Calculated properties

Compound  Space group  Functional  Result
Pt1 Se4 Sn1  P3̄m1  rVV10  unit cell volume 145.4 Å³; number of formula units Z 1
ordered Ta₀.₅Nb₀.₅Sn₂  I422  HSE  unit cell volume 265.7 Å³; number of atoms in the cell 12
Ac1 Ag2 B1 S1 Se3  P1  SevenNet-0 (machine-learned potential)  unit cell volume (8 atoms) 181.2 Å³
silver indium disulfide  I4/mcm  r²SCAN  unit cell volume (16 atoms) 338.3 Å³; volume per atom 21.14 Å³
Al1 Cl1 Y1  P3̄m1  r2SCAN+rVV10  unit cell volume 149.4 Å³; number of atoms in the cell 6; volume per atom 24.90 Å³
Hf3Pt2NiAl3  P-62m  r²SCAN  unit cell volume 150.8 Å³; number of formula units Z 1
Ag1 Cl1 Cs1 Na1 Se1  Cmc2₁  r2SCAN+rVV10  unit cell volume (Z = 4) 584.0 Å³
Sr3Ir4Ga4  I-43m  GGA-PBEsol  unit cell volume 458.9 Å³; number of formula units Z 2
Ag2 Al5 Ir1 Ru1  Pmm2  GGA-PBEsol  unit cell volume 161.7 Å³; number of formula units Z 1
ZnTe  F-43m  GGA-PBE  unit cell volume (Z = 4) 235.7 Å³
C2 N2 S2 Sr1  C2/c  PET-OMat-S (machine-learned potential)  unit cell volume 560.0 Å³; number of atoms in the cell 28; volume per atom 20.00 Å³
HfNbSnB  P-3m1  r²SCAN  unit cell volume (8 atoms) 139.8 Å³
Cu1 Hf1 Pd2  P4/mmm  r²SCAN  unit cell volume 61.46 Å³; number of formula units Z 1; volume per atom 15.36 Å³
In1 O6 Sc1 Zn3  R3m  GGA-PBE  unit cell volume (hexagonal axes, Z = 3) 426.4 Å³
Au2 Cu7  P3̄1m  SevenNet-l3i5 (machine-learned potential)  unit cell volume 121.0 Å³; number of atoms in the cell 9; volume per atom 13.45 Å³
PtBe  Pm-3m  GGA-PBE  unit cell volume (2 atoms) 23.06 Å³
Al2 Ni1  Fm3̄m  HSEsol  unit cell volume (12 atoms) 175.5 Å³
YZn3  Pnma  GGA-PBE  unit cell volume 296.2 Å³; number of formula units Z 4; volume per atom 18.51 Å³
Au1 Cu1 Fe2 P2  P4̄m2  GGA-PBE  unit cell volume 83.60 Å³; number of atoms in the cell 6
rhombohedral yttrium oxide chloride  -  vdW-DF3-opt2  unit cell volume (hexagonal axes, 18 atoms) 342.5 Å³
Cu1 Ge1 S1 Te1  R3m  PET-OMat-S (machine-learned potential)  unit cell volume (hexagonal axes) 239.8 Å³; number of atoms in the cell 12
Al4 As5 Ga1  Imm2  r²SCAN  unit cell volume 457.2 Å³; number of formula units Z 2
Al2 As1 N1  P4/mmm  PBE+D3(BJ)  unit cell volume (Z = 1) 54.14 Å³
La2Ru2I  P-6m2  r2SCAN+rVV10  unit cell volume 143.5 Å³; number of formula units Z 1
N1 V2 Zr1  P4/nmm  GGA-PBEsol  unit cell volume (8 atoms) 101.9 Å³
Co5Rh  Cmmm  r²SCAN  unit cell volume (Z = 2) 138.1 Å³
TaNbNi  Fmmm  HSEsol  unit cell volume (24 atoms) 362.4 Å³
Pt1 Ru7  P4/mmm  OFR2  unit cell volume (Z = 1) 109.0 Å³
La2Hf2O7  P21  r²SCAN  unit cell volume (44 atoms) 626.6 Å³; volume per atom 14.24 Å³
barium aluminum sulfide  I422  PET-MAD-S 1.6 (machine-learned potential)  unit cell volume 361.0 Å³; number of atoms in the cell 14; volume per atom 25.78 Å³
Al1 Pt2 Zn1  P4/mmm  r2SCAN+SOC  unit cell volume (Z = 1) 56.77 Å³
TlSn2Br5  I4/mcm  r2SCAN+rVV10  unit cell volume (32 atoms) 979.5 Å³; volume per atom 30.61 Å³